We ran DFT-PBEsol on CuZrMoO$_{6}$ in P4$_{2}$nm, no. 102 and found that its cell volume V (Z = 2) is 205.6 Å³.

When niobium dicarbide in P6$_{3}$/mmc, no. 194 is calculated with MS-B86bl, the cell volume V is 111.0 Å³, the number of formula units Z is 4 and the volume per atom is 9.248 Å³.

When Li$_{2}$TiTeO$_{6}$ in R3, no. 146 is calculated with DFT-r2SCAN, the cell volume V (hexagonal axes) is 320.9 Å³, the number of atoms in the cell is 30 and the volume per atom is 10.70 Å³.

We ran PET-OMat-S (machine-learned potential) on TiCoGe in P$\bar{6}$2m, no. 189 and found that its cell volume V is 123.9 Å³, its number of formula units Z is 3 and its volume per atom is 13.77 Å³.

We ran r²SCAN+rVV10 on Rb2PdSnBr6 in Fm-3m and found that its cell volume V (40 atoms) is 1276 Å³.

We ran DFT-PBE on InAlN2 in P3m1 and found that its cell volume V is 52.91 Å³ and its number of atoms in the cell is 4.

When Pb$_{5}$S$_{2}$Se$_{2}$Te in R3m, no. 160 is calculated with DFT-HSE06, the cell volume V (hexagonal axes) is 875.2 Å³ and the number of formula units Z is 3.

We ran DFT-PBEsol on Pt$_{2}$VSi in P2$_{1}$/m, no. 11 and found that its cell volume V is 115.2 Å³, its number of formula units Z is 2 and its volume per atom is 14.40 Å³.

When VGaO$_{3}$ in R$\bar{3}$, no. 148 is calculated with CHGNet 0.3.0 (machine-learned potential), the cell volume V (hexagonal axes, Z = 6) is 312.1 Å³.

We ran DFT-r2SCAN on LaYSb in P4/nmm, no. 129 and found that its cell volume V (Z = 2) is 188.6 Å³.

When IrRh$_{2}$Co$_{3}$ in P1, no. 1 is calculated with DFT-PBEsol, the cell volume V is 73.26 Å³ and the number of atoms in the cell is 6.

When chalcopyrite CuBSe$_{2}$ is calculated with HSE06+D3, the cell volume V is 261.1 Å³ and the number of formula units Z is 4.